First-principles data

formula  space group  system  method  remark  result  observed
Ba₂ZnSi₂O₇  C2/c  -  GW (G₀W₀@r²SCAN)  -  computed band gap 7.01 eV  -
Mg3ZnO4  Cm  interstitial H, in the growth that favours it most  r²SCAN with HSE06 band edges  -  formation energy with Fermi level in mid gap 1.01 eV  -
iridium silicide Ir₂Si  P6̄2m  -  DFT (LDA)  -  lowest optical phonon at the zone centre (negative if imaginary) -54.88 cm⁻¹  -
Al₂O₃(0001) (R3̄c) with a RbLaS₂(0001) (R3̄m) overlayer, lattice match 2  -  -  r²SCAN+rVV10  -  work of separation 0.528 J/m²; shortest distance across 2.44 Å; interface dipole -2.77 eV  -
intermetallic La₂CuZn  P4/mmm  -  DFT-r2SCAN  -  resistivity times mean free path along worst axis 14.9 ×10⁻¹⁶ Ω m²  -
HoNiSb(110) (F4̄3m) with a HgIn(112̄0) (R3̄m) overlayer  -  -  r²SCAN+rVV10  this method failed a lab check: work of separation  work of separation 1.60 J/m²  -
intermetallic La₂InSn₂  P4/mbm  -  DFT-r2SCAN  -  interband ε2 (3 eV) 14; interband ε2 (5 eV) 7.6  -
C₁₅H₉NO₂  P1̄  -  r²SCAN+rVV10  -  distance to the next valence band 0.01 eV  -
intermetallic PdHgCu₃  C2/c  -  MACE-MPA-0 (machine-learned potential)  without LO-TO splitting  highest zone-center phonon 202 cm⁻¹  -
thallium chromium chloride Tl₂CrCl₆  Fm3̄m  -  r²SCAN+U+rVV10  -  volume 23.8 Å³ per atom  -
intermetallic Ta₂W₂Ti  C2/m  -  DFT-HSE06  -  lowest optical phonon at the zone centre (negative if imaginary) 93.08 cm⁻¹  -
RbKSeO₃  P3̄m1  -  DFT-r2SCAN  -  energy above hull 0.0 meV/atom; cohesive energy 3.72 eV/atom; density 3.51 g/cm³  -
strontium cerium protactinium nitride Sr₃Ce₂PaN₆  C2/m  -  DFT-r2SCAN  -  states at the Fermi level per eV per atom of its element (Sr 4d) 0.13; states at the Fermi level per eV per atom of its element (Ce 5d) 0.084; states at the Fermi level per eV per atom of its element (Ce 4f) 3.37; states at the Fermi level per eV per atom of its element (Pa 6d) 0.049; states at the Fermi level per eV per atom of its element (Pa 5f) 0.087; states at the Fermi level per eV per atom of its element (N 2p) 0.013  -
magnesium cadmium zinc sulfide MgCdZn₂S₄  I4̄2m  -  G0W0 with spin-orbit coupling  -  computed band gap 3.71 eV  -
potassium metaniobate  Amm2  -  DFT-r2SCAN  -  lowest optical phonon at the zone centre (negative if imaginary) -41.46 cm⁻¹; mean electronic relative permittivity 4.896; long-wavelength refractive index (mean over directions) 2.213  electronic permittivity 4.5 (single crystal, at 1060 nm, square of refractive index at 1.06 um), refractive index 2.2 (single crystal, at 633 nm)
La₄SbP₂Te  P2/m  -  PET-OMAD-S (machine-learned potential)  without LO-TO splitting  highest zone-center phonon 230 cm⁻¹  -
niobium cobalt silicide Nb₄CoSi  P4/mcc  (001) surface plane, terminated by half a layer of CoSi, with 4 Nb beneath  DFT-r2SCAN  -  surface energy 2.66 J/m²  -
apatite-type Ba₁₀(PO₄)₆S (011̄1)  -  O-terminated, with Ba, O, O, PO, Ba, O, Ba, O, P and BaO₃ beneath  DFT-r2SCAN  -  outer atoms move out from slab middle (O) -0.08 Å  -
cesium platinum phosphide Cs₄PtP₂  R3̄m  -  r²SCAN+rVV10  -  energy above hull 21 meV/atom; cohesive energy 2.84 eV/atom; density 4.56 g/cm³; formation energy with spin-orbit coupling -0.502 eV/atom  -
sodium cadmium oxide Na₆CdO₄  P4₂/nmc  for T = 300 K  DFT-r2SCAN  -  lattice thermal conductivity (a) 3.5 W/(m K); lattice thermal conductivity (b) 3.5 W/(m K); lattice thermal conductivity (c) 3.3 W/(m K)  -
CaRuPb2O6  R-3  +4.5% uniaxial strain along [1-100]  DFT-r2SCAN  -  lattice constant c 13.46 Å; density 7.725 g/cm³; mean distance to the nearest neighbour 2.066 Å; shortest distance from O to its first shell of neighbours 1.912 Å; longest distance from O to its first shell of neighbours 1.950 Å; mean transverse strain -1.362 %  -
Y6Se2S3  C2/m  Lu substituting for Y (next to 6 S), 1 in 18  DFT-r2SCAN  -  substitution energy 0.43 eV  -
LiY3Si2O8F2  C2/c  electrons  r²SCAN + SOC  -  Seebeck coefficient at 600 K (doping 1e+18 per cm³) -597 μV/K; Seebeck coefficient at 600 K (doping 1e+19 per cm³) -400 μV/K; Seebeck coefficient at 600 K (doping 1e+20 per cm³) -215 μV/K; Seebeck coefficient at 600 K (doping 1e+21 per cm³) -87 μV/K  -
amorphous La–Si–Hf–O–N (25.2 at.% La, 12.4 at.% Si, 3.7 at.% Hf, 36.4 at.% O and 22.3 at.% N)  -  -  r²SCAN+rVV10  a learned potential made the glass  density 5.838 g/cm³; Young's modulus 83.243 GPa; mean coordination of the cations 5.704; mean bond length 2.314 Å; formation energy -2.746 eV/atom  -
ZrSn₃S₇Se  P3m1  -  HISS  -  computed band gap 1.64 eV  -
BAl₂N₃  Cc  -  HISS  -  computed band gap 4.93 eV  -
Y(HF)(BF₄)₂F  P2₁/m  -  DFT-r2SCAN  -  electron mass (along b) 1.7 m_e; electron mass (at 9° from the normal to the bc plane) 6.1 m_e; electron mass (at 9° from c) 10 m_e  -
strontium calcium telluride Sr₂CaTe₃  Immm  for T = 300 K  r²SCAN+rVV10  -  frequency below which heat is carried in 100 nm grains (50%) 64 cm-1; frequency below which heat is carried in 100 nm grains (90%) 99 cm-1  -
calcium copper telluride CaCu₂Te₂  P3̄m1  -  SevenNet-l3i5 (machine-learned potential)  -  lowest optical phonon at the zone centre (negative if imaginary) 29.27 cm⁻¹  -
Pd8Cu2Te  C2/m  -  DFT-r2SCAN  -  resistivity times mean free path along worst axis 17.9 ×10⁻¹⁶ Ω m²  -
intermetallic YSc₅In₃  P6₃/mcm  -  DFT-r2SCAN  -  electrons per atom (filled shells, Y 4d) 2.2; band centre from the Fermi level (filled shells, Y 4d) -1.52 eV; electrons per atom (filled shells, Sc 3d) 1.8; band centre from the Fermi level (filled shells, Sc 3d) -1.19 eV; electrons per atom (filled shells, In 5s) 1.2; band centre from the Fermi level (filled shells, In 5s) -5.83 eV  -
ScFeGe2  Pbam  -  DFT-r2SCAN  -  volume 15.7 Å³ per atom  -